Computed values

When Va_Mg in Ag2MgSiS4 [I-4, tetragonal] (in the growth that favours it most) is calculated with r²SCAN with HSE06 band edges (remark: further charges may be stable), the defect formation energy ΔHD,q (q = +1, EF = EV) is 1.87 eV, the defect formation energy ΔHD,q (q = 0, EF = EV) is 1.84 eV and the defect formation energy ΔHD,q (q = -2, EF = EV) is 3.47 eV.

When CSi7 [R-3m, rhombohedral] is calculated with PET-OMat-S (machine-learned potential), the heat of formation is 0.42 eV per atom.

We ran r²SCAN with HSE06 band edges on N_O in YAB (YAl3(BO3)4) (site 9e at 0.41 0 0.5) (remark: further charges may be stable) and found that its photoluminescence linewidth at 300 K for recombination of a conduction-band electron with the defect in charge state 0 is 0.93 eV.

When Nb_W in WMoS4 [Cmm2, orthorhombic] is calculated with r²SCAN+rVV10 with HSE06 band edges, the (0/-) defect level above the top of the valence band is 0.10 eV and the (0/-) defect level below the bottom of the conduction band is 1.43 eV.

We ran r²SCAN on CaPt2ZnAl [I-4m2] and found that its abs(CQ) for Zn is 3.50 MHz, its maximum zinc nuclear quadrupole resonance (NQR) frequency is 1.05 MHz, its electric field gradient Vzz at Al is -0.32 ×10²¹ V/m², its asymmetry parameter η of the Al EFG tensor is 0.00, its abs(CQ) for Al is 1.14 MHz and its maximum aluminum nuclear quadrupole resonance (NQR) frequency is 0.343 MHz.

We ran CHGNet 0.3.0 (machine-learned potential) on CuPt-ordered Ga2PAs (at 1.5 GPa) and found that its lowest optical-branch frequency at the BZ center (negative for an imaginary mode) is 53.92 cm^-1.

We ran HSE06 on InGa2N2As [P3m1, trigonal] (at 5 GPa) and found that its DOS near EF (about ±0.2 eV) is 0.067 states/eV per atom.

When p-type transport in CaPo [Fm-3m, cubic] is calculated with r²SCAN+SOC (remark: The undoped crystal's own electrons and holes change the coefficient by 10 μV/K or more up to 10¹⁸ per cm³ at 900 K, and the second set's often at heavier doping and lower temperature too. Those values hang on the gap, and on giving electrons and holes the same relaxation time. r2SCAN usually makes a gap too narrow. HSE06 gives these bands a gap of 1.21 eV), the thermopower S with 1e+18 carriers/cm³ at 300 K is 400 uV/K, the thermopower S with 1e+19 carriers/cm³ at 300 K is 210 uV/K and the thermopower S with 1e+20 carriers/cm³ at 300 K is 69 uV/K.

When Cd4ZnSe5 [R3m, rhombohedral] is calculated with r²SCAN, the NLO coefficient d_powder is 26.2 pm/V, the largest nonlinear optical coefficient d with fundamental and second harmonic polarised in the same direction is 43.4 pm/V and the Miller coefficient is 0.153 pm/V.

We ran PBEsol on Ti3C2Si MAX phase (at 1.5 GPa) and found that its DOS near EF (about ±0.4 eV) is 0.301 states/eV per atom.

When the (010) surface of Ba2LaAg5S6 [C2/m] (ending in Ba2LaAg5S6 over Ba2LaAg5S6) is calculated with r²SCAN, the tensile surface stress τ averaged over in-plane directions is 0.2 N/m.

When InSnSe3 [P-1, triclinic] is calculated with r²SCAN+rVV10, the electronic DOS at the Fermi energy is 0.24 per eV per atom.

When BaAuZn2Ga [Imm2, orthorhombic] is calculated with r²SCAN, the heat of formation is -0.42 eV per atom.

We ran r²SCAN on CaLaNi4Ge4 [P4/mmm, tetragonal] and found that its calculated energy gap is 0.00 eV.

When Va_Rb in 6H-RbMgF3 (site 4f at 1/3 2/3 0.1) is calculated with r²SCAN with HSE06 band edges (remark: further charges may be stable), the photoluminescence linewidth at 300 K for recombination of a conduction-band electron with the defect in charge state 0 is 0.98 eV.

When Cu3O4 [Fm-3m, cubic] (double counting: following, bands: pbesol, kelvin: 600) is calculated with PBEsol+DMFT at 600 K, the smaller of the magnetic-ion shares of the valence and conduction band edge states in DMFT, taken as 0 when no gap exists or a wide band sets it is 0.00 %.

We ran r²SCAN on SnGe2Si [I-42d, tetragonal] and found that its 1D u_rms(Sn) at 298 K is 0.092 Å, its 1D u_rms(Ge) at 298 K is 0.089 Å and its 1D u_rms(Si) at 298 K is 0.087 Å.

When CaAg2 [P6/mmm, hexagonal] is calculated with r²SCAN, the electronic DOS at the Fermi energy is 0.35 per eV per atom.

When BaAu2SiSe4 [C2221, orthorhombic] (carriers: electrons) is calculated with HSE06, the HSE06 conduction-band effective mass in the light-mass direction is 0.27 m₀, the HSE06 electron effective mass along the heaviest direction is 0.49 m₀, the assured DOS mass md* for electrons from HSE06 is 0.32 m₀, the n-type Fermi surface complexity factor Nv*K* from HSE06 is 1, the assured electron complexity factor (HSE06) is 1 and the HSE06 minimum direct CB1–CB2 splitting near the CBM is 0.91 eV.

When Na2UTe2O10 [C2/m, monoclinic] is calculated with r²SCAN, the electronic contribution to the dielectric constant is 3.55, the ionic permittivity is 6.66, the refraction index is 1.88, the optical anisotropy Δn is 0.264, the below-gap reflectance is 0.094 and the electronic polarizability volume is 22.9 Å³ per formula unit.

We ran r²SCAN on Ag3In2(AsO4)3 [C2/c, monoclinic] and found that its bulk elastic modulus is 90 GPa.

When K3Cu2NiF9 [P-3m1, trigonal] is calculated with HSE06, the calculated energy gap is 3.05 eV.

When NdPdSn [Pnma, orthorhombic] is calculated with r²SCAN (remark: metallic, and in good metals electrons carry most of the heat), the K/G is 2.41, the longitudinal speed of sound is 4.02 km/s, the shear sound velocity is 2.08 km/s, the vm is 2.33 km/s, the Debye temperature is 242 K and the minimum lattice thermal conductivity κ_min is 0.55 W/(m K).

We ran r²SCAN on Cr2TeSe2 [Immm] and found that its shear elastic modulus is 32.4 GPa, its tensile modulus is 82.1 GPa, its Poisson's ratio is 0.27, its ρ_calc is 5.59 g/cm3, its bulk modulus (K) is 57.6 GPa and its universal anisotropy index A^U is 0.80.